Calculated properties

1. GaPOS3 [P1, no. 1]: DFT (r2SCAN) conduction-band effective mass 1.00 m0
2. CdZnSnO4 (cadmium zinc tin oxide) [Imma, no. 74]: PET-OMat-S (machine-learned potential) lowest optical phonon frequency at Γ (imaginary shown as negative) 57.76 cm-1, lattice thermal conductivity at 300 K, averaged over x, y and z 5.584 W/(m·K), lattice thermal conductivity (κxx + κyy + κzz)/3 at 300 K with one isotope per element 5.671 W/(m·K)
3. Ca2Cu3Ge5 [Ibam]: DFT (r2SCAN) ρλ along the worst axis 40.7 ×10⁻¹⁶ Ω m²
4. Fe9Pb2Ge7 [P6/mmm]: DFT (r2SCAN) volumetric mass density 8.38 g/cm³, energy relative to the most stable decomposition products 152 meV atom⁻¹, energy of cohesion 4.05 eV per atom, total DOS at the Fermi energy 0.43 per eV per atom
5. Pd2InF8 (palladium indium fluoride) [C2/m, no. 12]: r2SCAN+rVV10 In-site Vzz -2.80 ×10²¹ V/m², EFG asymmetry parameter η at the In site 0.53, In NQCC (absolute value) 52.3 MHz, highest In NQR frequency 8.51 MHz
6. Sr3Ca4Mg intermetallic [P4/mmm, no. 123]: DFT (r2SCAN) Mg-site Vzz 0.09 ×10²¹ V/m², EFG asymmetry parameter η at the Mg site 0.00, Mg NQCC (absolute value) 0.443 MHz, highest Mg NQR frequency 0.133 MHz
7. La2Au6Ge3 (lanthanum gold germanide) [P-62m, no. 189]: DFT (r2SCAN) absorption cross section per unit volume of a small sphere in water from 400 to 700 nm 18 μm²/μm³, absorption cross section per unit volume of a small sphere in water from 700 to 1350 nm 5.9 μm²/μm³
8. zinc-blende InP [F-43m], Cd on In's site next to Mg on In's site: hybrid DFT (HSE06) (remark: the host may rearrange around Cd_In–Mg_In(0)) total magnetic moment in charge state 0 0 Bohr magnetons
9. C8H6N2S6 [P2_1/c, no. 14]: DFT (r2SCAN) directional harmonic mean hole mass ⟨1/mh*⟩⁻¹ 1.197 m0
10. Gd3Pd2Rh4In3 intermetallic [Imm2, no. 44]: DFT (r2SCAN) electronic density of states near the Fermi level (within about 0.4 eV) 0.544 states/eV per atom, spin polarization near the Fermi level 4.74 %, highest Γ-point phonon frequency of the simulation cell 169.4 cm-1, largest atomic spin magnetic moment 7.098 Bohr magnetons
11. NaCuCl4 (sodium copper chloride) [P2_1/c, no. 14]: r2SCAN+rVV10 shifted to the HSE06 gap n∞ 2.33, electronic contribution to the dielectric constant 5.45, real refractive index (589 nm) 3.20, long-wavelength refractive-index anisotropy 0.698, birefringence at 589 nm 1.579, energy at which direct absorption first reaches 1 per micrometre 1.86 eV
12. CaMg11Ag [C2/m]: DFT (r2SCAN) interstitial electron count per f.u. 3.90
13. Cu2In2TeS3 [C2, no. 5], sulfur-site vacancy (V_S), Wyckoff 4c, x = 0.25, y = 0.73, z = 0.73, in the chemical potential limit that most favors the defect: r2SCAN with HSE06 band edges midgap formation energy 1.01 eV
14. YAuSnS3 (yttrium gold tin sulfide) [Pnma, no. 62]: DFT (r2SCAN) mean atoms-in-molecules (AIM) charge on Y 2.05 e, mean atoms-in-molecules (AIM) charge on Au -0.03 e, mean atoms-in-molecules (AIM) charge on Sn 1.15 e, mean atoms-in-molecules (AIM) charge on S -1.06 e
15. alpha-sodium azanide [Fddd, no. 70]: DFT (r2SCAN) mh* along b 1.1 m0, hole eff. mass (c direction) 4.2 m0, m*h,a 12 m0
16. AgHg2PO4 [Pbam, no. 55]: DFT (r2SCAN) isochoric specific heat capacity (298 K) 0.252 J/g·K